Calculated properties

La3Rh6Bi5 (Pmmn)
functional: DFT-r2SCAN
shortest Rh–Bi bond length: 2.66 angstrom
first-neighbor distance r(Rh–Rh): 2.78 angstrom
shortest La–Rh bond length: 3.07 angstrom
shortest La–Bi bond length: 3.30 angstrom

boehmite (AlO(OH)) (Cmc21)
functional: r²SCAN+rVV10
energy above the ground-state hull: 14 meV/atom
cohesive energy of the solid: 5.48 eV/atom
ρ_calc: 3.14 g/cc
lab value: AlO(OH) (diaspore, Pnma): density = 3.38 g/cm³ (X-ray density from cell)

Ti2Pd2InBi (I-42d)
functional: DFT-r2SCAN
energy above the ground-state hull: 31 meV/atom
cohesive energy of the solid: 4.17 eV/atom
ρ_calc: 8.63 g/cc
formation energy per atom including spin-orbit coupling: -0.439 eV/atom

Cu2CdGeSeS3 (Cm)
functional: DFT-r2SCAN
calculated minimum direct energy gap: 0.61 eV

KNa2Au3SbAs (R3m)
functional: PET-OMAD-S (machine-learned potential)
average volume per atom: 24.6 Å³ per atom

Ca3BiBrCl2 (P4/mmm)
functional: DFT-PBEsol
softest optical mode frequency at q = 0 (negative if unstable): -40.52 1/cm
mean high-frequency relative permittivity: 5.171
long-wavelength refractive index n_∞ averaged over polarisation directions: 2.274
birefringence (n_e − n_o): -0.070

Sc3SiTe2 (C2/m)
functional: r²SCAN+rVV10
formation energy: -1.22 eV/atom

RhAuBi4 (P4/mmm)
functional: r²SCAN+rVV10
Bi 6p electron count per atom (filled states): 3.1
Bi 6p-band center vs. E_F (occupied states): -3.26 eV

Y5As4Se (Immm)
functional: DFT-r2SCAN
N(E_F): 0.19 per eV per atom

BaPt2BiAs (P21/m)
functional: DFT-r2SCAN
abs(C_Q) for Bi: 447 MHz
frequency of the uppermost Bi NQR line: 72.8 MHz
EFG tensor eigenvalue V_zz for As: 4.65 ×10²¹ V/m²
arsenic electric field gradient (EFG) asymmetry parameter: 0.43
abs(C_Q) for As: 35.0 MHz
frequency of the uppermost As NQR line: 18.0 MHz

Hf4Ni3Zn (P4/mmm)
functional: DFT-r2SCAN
average volume per atom: 16.2 Å³ per atom

Hf8MnPd3 (P4/mmm)
functional: DFT-r2SCAN
magnetic moment: 0.00 μB per atom

SrIrAl4Si2 (P4/mmm)
functional: DFT-r2SCAN
average interband contribution to Im(ε) in the 800–2500 nm range: 25

Sr3La2UN6 (C2/m)
functional: r²SCAN shifted to the HSE06 gap
long-wavelength refractive index: 2.57
electronic dielectric constant: 6.61
refractive index at a wavelength of 589 nm: 2.88
double refraction at long wavelengths: 0.113
birefringence (λ = 589 nm): 0.177
photon energy hν at the 1 per micron onset of direct absorption: 2.35 eV

RePd8 (I4/mmm)
functional: vdW-DF2
average DOS within approximately ±0.2 eV of the Fermi level: 1.268 states/eV per atom

Mg4Zn3O7 (R-3m), at 8 GPa
functional: DFT-r2SCAN
hole conductivity effective mass (directional harmonic mean): 1.242 m_e

HfTiCuAu (P4mm)
functional: DFT-r2SCAN
formation energy: -0.34 eV/atom

PuO(OH) (P21/m)
functional: DFT-HSE06
calculated VBM–CBM gap: 2.75 eV

TbRuGa3 (Pm-3m)
functional: DFT-PBEsol
average DOS within approximately ±0.4 eV of the Fermi level: 1.238 states/eV per atom
degree of spin polarisation around E_F: -67.89 %
highest spin magnetic moment among all atomic sites: 5.906 μ_B

Cs3Y2(NH2)9 (R-3c)
functional: r²SCAN shifted to the HSE06 gap
photon energy hν at the 1 per micron onset of direct absorption: 4.38 eV
calculated absorption edge offset above E_g: 0.23 eV
photon energy hν at the 10 per micron onset of direct absorption: 5.53 eV
α_direct at λ = 589 nm: 0.00 per μm
ideal PCE at 0.5 μm absorber thickness (direct transitions only): 0.0 %

CsCuSiTe3 (C2221)
functional: r²SCAN+rVV10
ρ_calc: 5.00 g/cc
E_compound − E_competing phases: 26 meV/atom
cohesive energy of the solid: 3.34 eV/atom

K4Mn3F10 (I4/mmm)
functional: r²SCAN+U
spacing between the uppermost valence band and the next one of like spin: 0.00 eV

AgScZrS4 (Imma)
functional: DFT-r2SCAN
electron DOS mass m_de: 0.43 m_e
300 K effective density of conduction-band states N_C: 7.2e+18 cm⁻³
splitting between the lowest and second-lowest conduction bands: 0.10 eV
effective mass of holes: 0.64 m_e
density of states effective mass of holes: 0.84 m_e
hole effective density of states (Nv) at 300 K: 1.9e+19 cm⁻³

Sr3Al2HfO9 (P-3m1)
functional: DFT-r2SCAN
average QTAIM atomic volume of Sr: 15.5 Å³
average QTAIM atomic volume of Al: 3.1 Å³
average QTAIM atomic volume of Hf: 9.4 Å³
average QTAIM atomic volume of O: 13.0 Å³